PET-OMat-S (machine-learned potential) gives a neutral tantalum vacancy in TaFePt₂ in I4/mmm (36-atom cell, from the pure elements) a defect formation energy of 2.90 eV.
r2SCAN+rVV10 predicts that a neutral barium vacancy in Ba₂HfS₄ in I4/mmm (Ba-rich) has a defect formation energy of 7.13 eV.